DFT results

r²SCAN gives La2AuO2 (No. 139) an electric field gradient V_zz at La of 4.21 ×10²¹ V/m², a η_Q(La) of 0.00, a modulus of the lanthanum nuclear quadrupole coupling e²Qq/h of 21.0 MHz, a highest nuclear quadrupole resonance frequency of lanthanum of 4.49 MHz, an electric field gradient V_zz at O of 0.53 ×10²¹ V/m² and a η_Q(O) of 0.00.
r²SCAN gives Rb2Pa(PO4)2 (No. 147) an electric field gradient V_zz at Rb of -4.04 ×10²¹ V/m², a η_Q(Rb) of 0.00, a modulus of the rubidium nuclear quadrupole coupling e²Qq/h of 13.1 MHz, a highest nuclear quadrupole resonance frequency of rubidium of 6.53 MHz, an electric field gradient V_zz at P of -2.76 ×10²¹ V/m² and a η_Q(P) of 0.00.
r²SCAN gives Ir2ZnGe (No. 123) an electric field gradient V_zz at Zn of 1.44 ×10²¹ V/m², a η_Q(Zn) of 0.00, a modulus of the zinc nuclear quadrupole coupling e²Qq/h of 4.25 MHz, a highest nuclear quadrupole resonance frequency of zinc of 1.27 MHz, an electric field gradient V_zz at Ge of -1.40 ×10²¹ V/m² and a η_Q(Ge) of 0.00.
r²SCAN gives LaRhCuSn2 (No. 11) an electric field gradient V_zz at La of 7.35 ×10²¹ V/m², a η_Q(La) of 0.01, a modulus of the lanthanum nuclear quadrupole coupling e²Qq/h of 36.6 MHz, a highest nuclear quadrupole resonance frequency of lanthanum of 7.84 MHz, an electric field gradient V_zz at Rh of -0.97 ×10²¹ V/m² and a η_Q(Rh) of 0.37.
r2SCAN+U gives Ac2MgMnO6 (No. 225) an electric field gradient V_zz at Mg of 0.00 ×10²¹ V/m², an electric field gradient V_zz at Mn of -0.014 ×10²¹ V/m², a η_Q(Mn) of 0.00, a modulus of the manganese nuclear quadrupole coupling e²Qq/h of 0.115 MHz, a highest nuclear quadrupole resonance frequency of manganese of 0.035 MHz and an electric field gradient V_zz at Ac of 0.062 ×10²¹ V/m².
r²SCAN predicts that YScO3 (No. 194) has an electric field gradient V_zz at Y of 12.5 ×10²¹ V/m², a η_Q(Y) of 0.00, an electric field gradient V_zz at Sc of -5.94 ×10²¹ V/m², a η_Q(Sc) of 0.00, a modulus of the scandium nuclear quadrupole coupling e²Qq/h of 31.6 MHz and a highest nuclear quadrupole resonance frequency of scandium of 6.77 MHz.
r²SCAN predicts that EuFe2B6 (No. 71) has an electric field gradient V_zz at Eu of 6.96 ×10²¹ V/m², a η_Q(Eu) of 0.27, a modulus of the europium nuclear quadrupole coupling e²Qq/h of 152 MHz, a highest nuclear quadrupole resonance frequency of europium of 44.9 MHz, an electric field gradient V_zz at Fe of -6.49 ×10²¹ V/m² and a η_Q(Fe) of 0.41.
r²SCAN gives CaTi4O9 (No. 85) an electric field gradient V_zz at Ca of 3.68 ×10²¹ V/m², a η_Q(Ca) of 0.00, a modulus of the calcium nuclear quadrupole coupling e²Qq/h of 3.63 MHz, a highest nuclear quadrupole resonance frequency of calcium of 0.778 MHz, an electric field gradient V_zz at Ti of -4.85 ×10²¹ V/m² and a η_Q(Ti) of 0.58.